First-principles data

Calculations on Hg2CdSeS2 (Cmc21, #36) with r2SCAN yield a volume per atom of 26.9 Å3/atom.